Pt2CuGa2 (P-3m1) by r²SCAN => unit cell volume (Z = 1) 78.99 Å³
hexagonal BCNa (P6_3/mmc, No. 194) by SCAN => volume of the unit cell (Z = 2) 56.39 Å³
NaRhSeS (R3m) by r²SCAN => volume of the unit cell (hexagonal axes, 12 atoms) 232.4 Å³
rhombohedral FNiV (R3m, No. 160) by PBE => unit cell volume (hexagonal axes) 104.2 Å³, number of atoms in the cell 9
cubic Ni3Zn (Pm-3m, No. 221) by PBEsol => unit cell volume (Z = 1) 43.62 Å³
tetragonal Fe2GaNi (I4/mmm, No. 139) by PET-OMat-S (machine-learned potential) => unit cell volume 95.08 Å³, number of formula units Z 2
hexagonal BCu3Mg (P6_3/mmc, No. 194) by PBEsol => cell volume V (10 atoms) 117.3 Å³, volume per atom 11.73 Å³
hexagonal SSn (P6_3mc, No. 186) by r2SCAN+rVV10 (remark: doubtful: it relaxed to a cell whose proportions differ from the given one's by over 8%) => volume of the conventional unit cell (Z = 2) 108.3 Å³
orthorhombic ordered Hf0.5Zr0.5GeO4 (C222, No. 21) by r²SCAN => conventional cell volume (24 atoms) 295.5 Å³
orthorhombic O14P5Sc (Pnma, No. 62) by r²SCAN => cell volume V (Z = 4) 956.0 Å³
Ac2HgOsO8 (C2/m) by r²SCAN => cell volume V 384.7 Å³, number of atoms in the cell 24
trigonal Al2LaPt2Zn (P-3m1, No. 164) by SevenNet-l3i5 (machine-learned potential) => volume of the unit cell 114.3 Å³, number of atoms in the cell 6
tetragonal Eu3Pt4Ti (P4/mmm, No. 123) by PBEsol => conventional cell volume 160.2 Å³, number of atoms in the cell 8
tetragonal HfO4Zr (P-4m2, No. 115) by r²SCAN => cell volume V 67.15 Å³, number of formula units Z 1
Cu2GaBTe4 (I-42m) by r2SCAN+rVV10 => volume of the conventional unit cell (16 atoms) 385.0 Å³
TiIr (Cmcm) by PET-OMat-S (machine-learned potential) => conventional cell volume 241.3 Å³, number of atoms in the cell 16
hexagonal Bi2Ni4S (P6_3/mmc, No. 194) by r2SCAN+rVV10 => unit cell volume 219.4 Å³, number of formula units Z 2, volume per atom 15.67 Å³
BaZn2O3 (Immm) by WC => unit-cell volume 157.2 Å³, number of atoms in the cell 12
O6Os2Rb beta-pyrochlore by revPBE+D3 => unit cell volume (72 atoms) 1056 Å³
trigonal Cu3KS2 (P-3m1, No. 164) by HSE06 => volume of the conventional unit cell 149.8 Å³, number of formula units Z 1
rhombohedral F42PbPd7Zn6 (R-3, No. 148) by r2SCAN0 => cell volume V (hexagonal axes, Z = 3) 2070 Å³
In2O3 (Pnma) by PBE => unit cell volume (Z = 4) 255.0 Å³
trigonal CLaLuN2O2 (P3m1, No. 156) by HSE06 => unit cell volume 104.6 Å³, number of atoms in the cell 7
SnSe2 (Fd-3m) by PET-OMAD-S (machine-learned potential) => conventional cell volume (Z = 16) 1249 Å³
rhombohedral CuF6La (R-3m, No. 166) by HSE06 => volume of the unit cell (hexagonal axes) 289.0 Å³, number of atoms in the cell 24
trigonal Se2Ta3 (P-3m1, No. 164) by r2SCAN+rVV10 => cell volume (5 atoms) 101.3 Å³
tetragonal FeGe2HfRu4 (I4_1/amd, No. 141) by PBE => unit cell volume (Z = 4) 460.8 Å³
orthorhombic MoSeTe (Pnma, No. 62) by r2SCAN+D3(BJ) => volume of the conventional unit cell (12 atoms) 279.4 Å³
layered α-AlLiO2 by AM05 => unit cell volume (hexagonal axes, 12 atoms) 97.66 Å³
triclinic GeO2 (P1, No. 1) by HSE06 => unit cell volume 238.3 Å³, number of formula units Z 4, volume per atom 19.86 Å³
orthorhombic Si6Ta2Zr (C222, No. 21) by PBE => volume of the conventional unit cell 274.7 Å³, number of atoms in the cell 18, volume per atom 15.26 Å³
tetragonal Bi2O2Se (I4/mmm, No. 139) by PBEsol => unit cell volume 182.3 Å³, number of atoms in the cell 10